We ran r2SCAN on Mg2SnSiAs4 (I-4) and found that its refractive indices for light polarised (across c) is 2.995 and its refractive indices for light polarised (along c) is 3.100.
We ran PBEsol on VNi2Al (P4/mmm) (+1% biaxial strain in the (001) plane) (remark: without LO-TO splitting) and found that its top optical phonon is 331 cm-1.
We ran r2SCAN on B6N3P2As (P3m1) and found that its density of states within about 0.4 eV of the Fermi level is 0.034 states/eV per atom.
When SrAuCuSi2 (I-4m2) is calculated with PET-OMAD-S (machine-learned potential), the shear modulus (Hill average) is 51.95 GPa, the Young's modulus (Hill average) is 130.9 GPa, the elastic constant C11 is 159.3 GPa, the elastic constant C12 is 36.08 GPa, the elastic constant C13 is 66.41 GPa and the elastic constant C33 is 169.3 GPa.